DFT results

compound; symmetry; theory; result
LaCu2SnSb; P4/nmm; r2SCAN meta-GGA; "La 5d PDOS per atom integrated over occupied states 2.2; occupied La 5d band center relative to the Fermi level -2.85 eV; La 4f PDOS per atom integrated over occupied states 0.2; occupied La 4f band center relative to the Fermi level -1.78 eV; Cu 3d PDOS per atom integrated over occupied states 9.8; occupied Cu 3d band center relative to the Fermi level -3.55 eV"
orthorhombic Bi2GeS4; Pnma; r2SCAN+rVV10; "S 3p PDOS per atom integrated over occupied states 4.6; occupied S 3p band center relative to the valence band maximum -2.54 eV"
C7H6N6O2; P-1; r2SCAN+rVV10; "N 2p PDOS per atom integrated over occupied states 3.1; occupied N 2p band center relative to the valence band maximum -5.05 eV"
trigonal Cu2ZrAs2; P-3m1; r2SCAN meta-GGA; "Zr 4d PDOS per atom integrated over occupied states 3.0; occupied Zr 4d band center relative to the Fermi level -3.40 eV; Cu 3d PDOS per atom integrated over occupied states 9.7; occupied Cu 3d band center relative to the Fermi level -3.58 eV; As 4s PDOS per atom integrated over occupied states 1.6; occupied As 4s band center relative to the Fermi level -12.28 eV"
PdIrSe4; P2/m; r2SCAN+rVV10; "Pd 4d PDOS per atom integrated over occupied states 8.8; occupied Pd 4d band center relative to the Fermi level -3.65 eV; Ir 5d PDOS per atom integrated over occupied states 7.6; occupied Ir 5d band center relative to the Fermi level -2.86 eV; Se 4p PDOS per atom integrated over occupied states 4.2; occupied Se 4p band center relative to the Fermi level -3.54 eV"
trigonal Ir2Ba3H12; P-3m1; r2SCAN meta-GGA; "Ba 5p PDOS per atom integrated over occupied states 6.0; occupied Ba 5p band center relative to the valence band maximum -11.41 eV; Ir 5d PDOS per atom integrated over occupied states 8.2; occupied Ir 5d band center relative to the valence band maximum -1.07 eV; H 1s PDOS per atom integrated over occupied states 1.3; occupied H 1s band center relative to the valence band maximum -2.20 eV"
monoclinic ScFeBa2O5; P21/m; r2SCAN+U; "O 2p PDOS per atom integrated over occupied states 5.2; occupied O 2p band center relative to the valence band maximum -2.02 eV"
rhombohedral NpY3Li4Te8; R-3m; r2SCAN+rVV10; "Te 5p PDOS per atom integrated over occupied states 4.8; occupied Te 5p band center relative to the valence band maximum -2.46 eV"
CrPt2Sn4; R-3m; r2SCAN meta-GGA; "Cr 3d PDOS per atom integrated over occupied states 5.0; occupied Cr 3d band center relative to the Fermi level -1.75 eV; Pt 5d PDOS per atom integrated over occupied states 9.0; occupied Pt 5d band center relative to the Fermi level -3.96 eV; Sn 5s PDOS per atom integrated over occupied states 1.5; occupied Sn 5s band center relative to the Fermi level -7.51 eV"
orthorhombic Au6Sr2SiAs; Pmmn; r2SCAN meta-GGA; "As 4p PDOS per atom integrated over occupied states 4.0; occupied As 4p band center relative to the Fermi level -3.96 eV"
monoclinic Sr2CdB2O6; C2/m; r2SCAN meta-GGA; "Cd 4d PDOS per atom integrated over occupied states 9.9; occupied Cd 4d band center relative to the valence band maximum -6.54 eV; B 2p PDOS per atom integrated over occupied states 1.0; occupied B 2p band center relative to the valence band maximum -4.22 eV; O 2p PDOS per atom integrated over occupied states 5.1; occupied O 2p band center relative to the valence band maximum -2.57 eV"
Ca6CuGa5; Cmmm; r2SCAN meta-GGA; "Cu 3d PDOS per atom integrated over occupied states 9.9; occupied Cu 3d band center relative to the Fermi level -2.59 eV; Ga 4s PDOS per atom integrated over occupied states 1.6; occupied Ga 4s band center relative to the Fermi level -5.84 eV; Ga 4p PDOS per atom integrated over occupied states 2.8; occupied Ga 4p band center relative to the Fermi level -1.45 eV"